Computed values

When the hexagonal MoS2(0001)/hexagonal ZnO(0001)A interface is calculated with r²SCAN+rVV10, the work of separation is 0.63 J/m², the shortest film–substrate distance is 2.60 Å and the interface dipole is -0.29 eV.

We ran r²SCAN+rVV10 on the rhombohedral Ti8C5(01-12)/tetragonal FePt(001) interface and found that its work of separation is 3.83 J/m², its shortest film–substrate distance is 2.18 Å and its contact potential difference Φ(Ti8C5) − Φ(FePt) is -1.52 eV.

We ran r²SCAN+rVV10 on the rhombohedral RbLuO2(10-11)/tetragonal SnO2(110) interface and found that its work of separation is 0.391 J/m², its shortest film–substrate distance is 2.72 Å and its interface dipole is -2.99 eV.

When the cubic Fe4N(111)/hexagonal HfB2(0001) interface is calculated with r²SCAN+rVV10, the work of separation is 5.43 J/m², the shortest film–substrate distance is 2.20 Å and the contact potential difference Φ(Fe4N) − Φ(HfB2) is 0.761 eV.

When P63/mmc MoTe2(0001) on P-3m1 ZrS2(0001) is calculated with r²SCAN+rVV10, the work of separation is 0.342 J/m², the shortest film–substrate distance is 3.72 Å and the interface dipole is -0.706 eV.

We ran r²SCAN+rVV10 on the orthorhombic P(010)/cubic AlP(110) interface and found that its work of separation is 0.308 J/m², its shortest film–substrate distance is 2.93 Å and its interface dipole is -0.278 eV.

We ran r²SCAN+rVV10 on the hexagonal WSe2(0001)/tetragonal SnF4(001) interface and found that its work of separation is 0.242 J/m², its shortest film–substrate distance is 3.09 Å and its interface dipole is -2.00 eV.

We ran r²SCAN+rVV10 on I41/a BaMoO4(001) on P63/mmc MoSe2(0001) and found that its work of separation is 0.30 J/m², its shortest film–substrate distance is 3.09 Å and its interface dipole is -0.04 eV.

When the rock-salt InTe(111)/hexagonal Sr3GaN3(0001) interface is calculated with r²SCAN+rVV10 (remark: this method failed a lab check: work of separation), the work of separation is 0.64 J/m².

We ran r²SCAN+rVV10 on the hcp Os(0001)/orthorhombic Co2Si(001) interface and found that its work of separation is 4.86 J/m², its shortest film–substrate distance is 2.38 Å and its contact potential difference Φ(Os) − Φ(Co2Si) is 0.642 eV.

When the cubic BaZrO3(110)/sulvanite-type Cu3TaTe4(110) interface, fit 2 is calculated with r²SCAN+rVV10, the work of separation is 0.798 J/m², the shortest film–substrate distance is 1.89 Å and the interface dipole is -0.354 eV.

When the tetragonal AlGaAs2(112) [zincblende (110)]/monoclinic La2Si2O7(011) interface is calculated with r²SCAN+rVV10, the work of separation is 0.87 J/m², the shortest film–substrate distance is 1.80 Å and the interface dipole is 2.81 eV.

When the La2SiO5(100)–Ir(111) interface is calculated with r²SCAN+rVV10 (remark: this method failed a lab check: a work of adhesion's change between two substrates), the work of separation is 1.05 J/m², the metal–substrate work of adhesion W_a (not exceeding 2σ_metal) is 1.05 J/m² and the contact angle θ is 130 degrees.

When Cmcm HfSi2(010) on P213 PtAl(100) is calculated with r²SCAN+rVV10, the work of separation is 2.83 J/m², the shortest film–substrate distance is 2.45 Å and the contact potential difference Φ(HfSi2) − Φ(PtAl) is -0.28 eV.

Measurements on Cu on SiO2 find a work of adhesion of 1.44 J/m² (1273 K, solid metal, contact angle). When Cu(111) on SiO2(110) (rutile structure) is calculated with r²SCAN+rVV10 (remark: this method failed a lab check: a work of adhesion's change between two substrates), the work of separation is 0.740 J/m², the metal–substrate work of adhesion W_a (not exceeding 2σ_metal) is 0.741 J/m² and the contact angle θ is 127 degrees.

When the rutile IrO2(110)/hexagonal TaSi2(10-10) interface is calculated with r²SCAN+rVV10, the work of separation is 3.92 J/m², the shortest film–substrate distance is 1.70 Å and the contact potential difference Φ(IrO2) − Φ(TaSi2) is 2.24 eV.

When the tetragonal MgF2(100)/tetragonal LaOBr(001) interface is calculated with r²SCAN+rVV10, the work of separation is 0.14 J/m², the shortest film–substrate distance is 2.95 Å and the interface dipole is 0.40 eV.

We ran r²SCAN+rVV10 on the cubic YP(100)/hexagonal CrSb(10-10) interface and found that its work of separation is 1.00 J/m², its shortest film–substrate distance is 2.51 Å and its contact potential difference Φ(YP) − Φ(CrSb) is -0.90 eV.

When the rutile-structured TiO2(101)–Pt(111) interface is calculated with r²SCAN+rVV10 (remark: this method failed a lab check: a work of adhesion's change between two substrates), the work of separation is 1.06 J/m², the metal–substrate work of adhesion W_a (not exceeding 2σ_metal) is 1.06 J/m² and the contact angle θ is 120 degrees.

We ran r²SCAN+rVV10 on the rhombohedral Bi2Te3(0001)/cubic SiGe(110) interface and found that its work of separation is 0.716 J/m², its shortest film–substrate distance is 2.53 Å and its interface dipole is 0.303 eV.

When the hexagonal WSe2(0001)/rhombohedral CrI3(0001) interface is calculated with r²SCAN+rVV10, the work of separation is 0.25 J/m², the shortest film–substrate distance is 3.80 Å and the interface dipole is -0.01 eV.

We ran r²SCAN+rVV10 on the tetragonal HfO2(001)/wolframite InNbO4(010) interface and found that its work of separation is 2.03 J/m², its shortest film–substrate distance is 2.24 Å and its interface dipole is 1.10 eV.

When the B2 HoRh(111)/L-Mg2NF(100) interface, fit 2 is calculated with r²SCAN+rVV10 (remark: this method failed a lab check: work of separation), the work of separation is 1.55 J/m².

When Fm-3m TiN(100) on Pm-3m FeNi3(100) is calculated with r²SCAN+rVV10, the work of separation is 2.81 J/m², the shortest film–substrate distance is 1.96 Å and the contact potential difference Φ(TiN) − Φ(FeNi3) is -1.81 eV.

We ran r²SCAN+rVV10 on the Si-ended RuSi(111)–Au(001) interface and found that its work of separation is 2.50 J/m², its metal–substrate work of adhesion W_a (not exceeding 2σ_metal) is 2.50 J/m² and its equilibrium interfacial distance d_0 is 1.81 Å.

We ran r²SCAN+rVV10 on the rock-salt TbAs(100)/cubic ZnGa2O4(100) interface (remark: this method failed a lab check: work of separation) and found that its work of separation is 1.89 J/m².

We ran r²SCAN+rVV10 on Fm-3m NiSi2(111) on P63/mmc MoSe2(0001) (remark: this method failed a lab check: work of separation) and found that its work of separation is 0.39 J/m².

We ran r²SCAN+rVV10 on the hexagonal WC(10-10)/cubic ZrB12(110) interface and found that its work of separation is 4.39 J/m², its shortest film–substrate distance is 1.58 Å and its contact potential difference Φ(WC) − Φ(ZrB12) is 0.497 eV.

We ran r²SCAN+rVV10 on the tetragonal BiOBr(001)/tetragonal CuInSe2(110) interface and found that its work of separation is 0.252 J/m², its shortest film–substrate distance is 3.23 Å and its interface dipole is -0.0707 eV.

When the bcc Li(111)/fcc Pt(111) interface is calculated with r²SCAN+rVV10, the work of separation is 3.68 J/m², the shortest film–substrate distance is 2.53 Å and the contact potential difference Φ(Li) − Φ(Pt) is -2.95 eV.

When I-42d CuGaTe2(110) on R-3m RbHoS2(10-14) is calculated with r²SCAN+rVV10, the work of separation is 0.45 J/m², the shortest film–substrate distance is 2.25 Å and the interface dipole is 1.24 eV.

We ran r²SCAN+rVV10 on the cubic Tm2O3(110)/cubic LaAlO3(110) interface and found that its work of separation is 1.78 J/m², its shortest film–substrate distance is 2.15 Å and its interface dipole is -0.906 eV.